DFT results

Within PBE, HoCoO3 (Pnma, #62) is found to have a volume of the unit cell (Z = 4) of 208.0 Å³ and a volume per atom of 10.40 Å³.
CaCo2H6 (P6/mmm, #191) was studied in r²SCAN, where its volume of the unit cell (9 atoms) equals 71.28 Å³.